First-principles data

orthorhombic Cu3Ge by DFT-r2SCAN → longest distance from Ge to its first shell of neighbours 2.668 Å